Computed values

| Crystal | Space group | Theory | Result |
|---|---|---|---|
| LuCuSnS3 | P21/m | r2SCAN | volume of the unit cell (Z = 2) 254.9 Å³ |
| antiperovskite Sc3InN | - | LDA | unit cell volume (5 atoms) 83.37 Å³ |
| CaH12O6Cl2 | P321 | PBEsol | volume of the conventional unit cell (21 atoms) 202.7 Å³ |
| Cd27Be6Ga2S35 | P1 | r2SCANh | conventional cell volume 1596 Å³; number of atoms in the cell 70 |
| Sb | Fm-3m | SCAN | cell volume V 106.8 Å³; number of atoms in the cell 4; volume per atom 26.69 Å³ |
| PbPtO2 | Imma | r2SCAN | unit cell volume 246.7 Å³; number of atoms in the cell 16; volume per atom 15.42 Å³ |
| TiMoSi2C4 | P3m1 | LDA | cell volume (8 atoms) 91.68 Å³; volume per atom 11.46 Å³ |
| Hf2PtS6 | P-3m1 | r2SCAN+D3(BJ) | unit cell volume (Z = 1) 190.1 Å³ |
| Pb4CdSe5 | I4/m | r2SCAN | volume of the conventional unit cell (Z = 2) 564.9 Å³; volume per atom 28.25 Å³ |
| Ti3Te2Se | R32 | PET-OMat-S (machine-learned potential) | conventional cell volume (hexagonal axes) 361.7 Å³; number of formula units Z 3 |
| SnGe | R-3m | MACE-MPA-0 (machine-learned potential) | cell volume (hexagonal axes) 347.0 Å³; number of formula units Z 6 |
| Ru2CuAl | P4/mmm | BEEF-vdW | unit-cell volume 53.44 Å³; number of atoms in the cell 4 |
| La4Te3SeS3 | C2 | vdW-DF-cx | cell volume V 709.5 Å³; number of formula units Z 2 |
| HfTiIrAl8 | I4/mmm | r2SCAN+D3(BJ)-ATM | volume of the conventional unit cell (44 atoms) 713.9 Å³ |
| hexagonal vanadium diboride | - | PBE | unit-cell volume 23.49 Å³; number of formula units Z 1 |
| Mg2GeSe4 | I-42m | r2SCAN+rVV10 | unit cell volume 379.3 Å³; number of atoms in the cell 14; volume per atom 27.09 Å³ |
| VFe2Al | Fm-3m | PET-OMat-S (machine-learned potential) | volume of the unit cell (16 atoms) 185.4 Å³ |
| Hf2WRe3 | P63/mmc | PBE | volume of the conventional unit cell (12 atoms) 211.9 Å³ |
| ReAlSi | P4/nmm | r2SCAN | conventional cell volume 81.07 Å³; number of formula units Z 2 |
| SbSeBr | P3m1 | optB86b-vdW | unit cell volume (3 atoms) 89.21 Å³ |
| iron digermanide | P42/mnm | SCAN | unit cell volume 96.76 Å³; number of formula units Z 2 |
| Fe6AlGe | P4/mmm | r2SCAN | conventional cell volume (Z = 1) 97.26 Å³; volume per atom 12.16 Å³ |
| Hf2Zr2CN3 | R3m | PET-OMat-S (machine-learned potential) | volume of the conventional unit cell (hexagonal axes, 24 atoms) 291.4 Å³ |
| Bi4O5S | C2/m | r2SCAN+rVV10 | unit cell volume (40 atoms) 700.8 Å³ |
| GaB4N3As2 | R3m | PET-MAD-S 1.6 (machine-learned potential) | unit cell volume (hexagonal axes, 30 atoms) 304.5 Å³; volume per atom 10.15 Å³ |
| CdGa2SiO6 | R3 | PBEsol | unit-cell volume (hexagonal axes) 299.2 Å³; number of atoms in the cell 30 |
| NaCl-type lanthanum phosphide | - | PET-OMAD-S (machine-learned potential) | unit-cell volume 215.4 Å³; number of atoms in the cell 8 |
| Cs2LiAgCl4 | P4mm | rVV10 | conventional cell volume (8 atoms) 236.8 Å³ |
| Zr4WCr | P4/mmm | PBEsol | unit cell volume 113.5 Å³; number of formula units Z 1 |
| cryolite-type sodium hexafluorochromate(III) | - | r2SCAN+rVV10 | volume of the conventional unit cell (Z = 2) 238.2 Å³; volume per atom 11.91 Å³ |
| Pt2In3 | P-3m1 | TPSS | volume of the unit cell (Z = 1) 101.4 Å³ |
| W6RuCo | Pm-3 | r2SCAN+rVV10 | cell volume (8 atoms) 119.3 Å³ |